At the DFT (r2SCAN) level, BiGaSbO6 (P-31c) shows a luminous transmittance of a 10 nm thick film of 70 %, a spectral width of the indefinite-permittivity range of 0.06 eV and an average interband ε₂ between 800 and 2500 nm of 0.36.

At the r²SCAN+U level, K₂Cu₂IrO₆ (R3̄m, rhombohedral) shows a luminous transmittance of a 10 nm thick film of 64 %, a spectral width of the indefinite-permittivity range of 0.93 eV and an average interband ε₂ between 800 and 2500 nm of 23.

According to DFT (r2SCAN), YHf2Zr3N6 (C2/m) has a luminous transmittance of a 10 nm thick film of 72 %, a spectral width of the indefinite-permittivity range of 0.00 eV and an average interband ε₂ between 800 and 2500 nm of 24.

At the DFT (r2SCAN) level, Sc₄IrPt₃ (Pmmm, orthorhombic) shows a luminous transmittance of a 10 nm thick film of 52 %, a spectral width of the indefinite-permittivity range of 0.00 eV and an average interband ε₂ between 800 and 2500 nm of 19.

According to DFT (r2SCAN), EuPt₂H₆ (P4/mmm, tetragonal) has a luminous transmittance of a 10 nm thick film of 57 %, a spectral width of the indefinite-permittivity range of 0.00 eV and an average interband ε₂ between 800 and 2500 nm of 38.

According to r²SCAN+rVV10, Bi₃Te₄ (Cmmm, orthorhombic) has a luminous transmittance of a 10 nm thick film of 14 %, a spectral width of the indefinite-permittivity range of 0.00 eV and an average interband ε₂ between 800 and 2500 nm of 8.9.

According to DFT (r2SCAN), Ba3BiSb2O9 (P-3m1) has a luminous transmittance of a 10 nm thick film of 85 %, a spectral width of the indefinite-permittivity range of 0.26 eV and an average interband ε₂ between 800 and 2500 nm of 1.2.

At the r²SCAN+rVV10 level, BaCa₂LaTe₄ (P2/m, monoclinic) shows a luminous transmittance of a 10 nm thick film of 88 %, a spectral width of the indefinite-permittivity range of 0.00 eV and an average interband ε₂ between 800 and 2500 nm of 1.2.

According to DFT (r2SCAN), NiCu (I4₁/amd, tetragonal) has a luminous transmittance of a 10 nm thick film of 25 %, a spectral width of the indefinite-permittivity range of 0.00 eV and an average interband ε₂ between 800 and 2500 nm of 35.

At the r²SCAN+rVV10 level, Y4BCl5 (C2/m) shows a luminous transmittance of a 10 nm thick film of 55 %, a spectral width of the indefinite-permittivity range of 0.67 eV and an average interband ε₂ between 800 and 2500 nm of 1.8.

At the DFT (r2SCAN) level, Sr6CuAg2 (C2/m) shows a luminous transmittance of a 10 nm thick film of 59 %, a spectral width of the indefinite-permittivity range of 0.00 eV and an average interband ε₂ between 800 and 2500 nm of 34.

At the DFT (r2SCAN) level, Li₈AuIn₂ (R3̄m, rhombohedral) shows a luminous transmittance of a 10 nm thick film of 52 %, a spectral width of the indefinite-permittivity range of 0.00 eV and an average interband ε₂ between 800 and 2500 nm of 38.

According to DFT (r2SCAN), SrAg₂Ga (P6₃/mmc, hexagonal) has a luminous transmittance of a 10 nm thick film of 49 %, a spectral width of the indefinite-permittivity range of 0.05 eV and an average interband ε₂ between 800 and 2500 nm of 19.

According to DFT (r2SCAN), Ca₃Ag₇Zn₄ (C2/m, monoclinic) has a luminous transmittance of a 10 nm thick film of 35 %, a spectral width of the indefinite-permittivity range of 0.00 eV and an average interband ε₂ between 800 and 2500 nm of 47.